crystal; space group; theory; result
monoclinic K3AgNi2F9; C2/m; r2SCAN+U; "mean Bader basin volume (K) 18.4 Å³; mean Bader basin volume (Ag) 14.5 Å³; mean Bader basin volume (Ni) 8.4 Å³; mean Bader basin volume (F) 13.7 Å³"
orthorhombic Hf5Ru6Al; Immm; r²SCAN; "mean Bader basin volume (Hf) 12.5 Å³; mean Bader basin volume (Ru) 20.8 Å³; mean Bader basin volume (Al) 8.1 Å³"
orthorhombic Mg8PtIn2; Immm; r²SCAN; "mean Bader basin volume (Mg) 8.0 Å³; mean Bader basin volume (Pt) 59.7 Å³; mean Bader basin volume (In) 54.7 Å³"
orthorhombic Sc2Zn5Sn; Cmcm; r²SCAN; "mean Bader basin volume (Sc) 12.7 Å³; mean Bader basin volume (Zn) 17.2 Å³; mean Bader basin volume (Sn) 31.0 Å³"
tetragonal CrZrSnO6; P42nm; r2SCAN+U; "mean Bader basin volume (Cr) 6.9 Å³; mean Bader basin volume (Zr) 10.0 Å³; mean Bader basin volume (Sn) 10.0 Å³; mean Bader basin volume (O) 12.7 Å³"
orthorhombic Sr2AgIn2; Amm2; r²SCAN; "mean Bader basin volume (Sr) 21.5 Å³; mean Bader basin volume (Ag) 30.5 Å³; mean Bader basin volume (In) 38.9 Å³"
monoclinic Fe2Ru2Ir5; C2/m; r²SCAN; "mean Bader basin volume (Fe) 9.6 Å³; mean Bader basin volume (Ru) 13.2 Å³; mean Bader basin volume (Ir) 15.4 Å³"
filled beta-Mn-type Mo3Re2C; -; r²SCAN; "mean Bader basin volume (Mo) 13.0 Å³; mean Bader basin volume (Re) 16.9 Å³; mean Bader basin volume (C) 9.4 Å³"
K3CoF6; C2/m; r2SCAN+U; "mean Bader basin volume (K) 19.6 Å³; mean Bader basin volume (Co) 7.2 Å³; mean Bader basin volume (F) 16.1 Å³"
rhombohedral Ca4PdO6; R-3c; r²SCAN; "mean Bader basin volume (Ca) 11.6 Å³; mean Bader basin volume (Pd) 10.4 Å³; mean Bader basin volume (O) 13.7 Å³"
triclinic C4H12B10O4; P-1; r2SCAN+rVV10; "mean Bader basin volume (C) 7.4 Å³; mean Bader basin volume (H) 9.2 Å³; mean Bader basin volume (B) 5.6 Å³; mean Bader basin volume (O) 17.3 Å³"
BaCu2; I41/amd; r²SCAN; "mean Bader basin volume (Ba) 27.7 Å³; mean Bader basin volume (Cu) 22.8 Å³"
orthorhombic BaCuSbSe3; Pbam; r2SCAN+rVV10; "mean Bader basin volume (Ba) 26.6 Å³; mean Bader basin volume (Cu) 15.0 Å³; mean Bader basin volume (Sb) 29.6 Å³; mean Bader basin volume (Se) 32.2 Å³"
tetragonal Ta2VPtN; P4/mmm; r²SCAN; "mean Bader basin volume (Ta) 13.4 Å³; mean Bader basin volume (V) 10.3 Å³; mean Bader basin volume (Pt) 23.7 Å³; mean Bader basin volume (N) 9.4 Å³"
cubic SrBi3; Pm-3m; r2SCAN+rVV10; "mean Bader basin volume (Sr) 19.8 Å³; mean Bader basin volume (Bi) 35.5 Å³"
tetragonal SrCaGe2N4; I-4; r²SCAN; "mean Bader basin volume (Sr) 16.3 Å³; mean Bader basin volume (Ca) 12.8 Å³; mean Bader basin volume (Ge) 9.2 Å³; mean Bader basin volume (N) 15.6 Å³"
tetragonal YMg3Pd12; P4/mmm; r²SCAN; "mean Bader basin volume (Y) 13.0 Å³; mean Bader basin volume (Mg) 5.4 Å³; mean Bader basin volume (Pd) 18.5 Å³"
orthorhombic SmAgAs2; Pnma; r²SCAN; "mean Bader basin volume (Sm) 18.4 Å³; mean Bader basin volume (Ag) 17.9 Å³; mean Bader basin volume (As) 24.5 Å³"
tetragonal Fr4Pb3F10; I4/mmm; r²SCAN; "mean Bader basin volume (Fr) 41.5 Å³; mean Bader basin volume (Pb) 20.9 Å³; mean Bader basin volume (F) 17.7 Å³"
MgPt6Zn; P4/mmm; r²SCAN; "mean Bader basin volume (Mg) 4.9 Å³; mean Bader basin volume (Pt) 17.5 Å³; mean Bader basin volume (Zn) 9.7 Å³"
rhombohedral Zr2Co3Sn2; R3m; r²SCAN; "mean Bader basin volume (Zr) 14.3 Å³; mean Bader basin volume (Co) 15.4 Å³; mean Bader basin volume (Sn) 21.8 Å³"
Rh2Pt3Sn; Fddd; r²SCAN; "mean Bader basin volume (Rh) 14.8 Å³; mean Bader basin volume (Pt) 16.5 Å³; mean Bader basin volume (Sn) 13.9 Å³"
rhombohedral Y2MgCo9; R3m; r²SCAN; "mean Bader basin volume (Y) 14.3 Å³; mean Bader basin volume (Mg) 5.9 Å³; mean Bader basin volume (Co) 15.0 Å³"
orthorhombic CaAuGa; Pnma; r²SCAN; "mean Bader basin volume (Ca) 13.8 Å³; mean Bader basin volume (Au) 30.2 Å³; mean Bader basin volume (Ga) 19.6 Å³"